Calculated properties

| compound | symmetry | method | HSE06 adsorption energy of O [eV] | HSE06 adsorption energy of S [eV] | difference in adsorption energies (O minus S) at the HSE06 level [eV] |
|---|---|---|---|---|---|
| AgCuSe (102) surface | Cmcm | the study of adsorption in HSE06 (starting from r2SCAN's structures) | 2.64 | 0.56 | 2.09 |